Q: What does r2SCAN meta-GGA give for IrMg4Rh5 [P4/mmm]?
A: The volume is 14.6 Å3/atom.

Task: estimate the HISS+SOC result for B4InN5 [Imm2].
Answer: calculated lowest direct band-gap energy E_dir 4.251 eV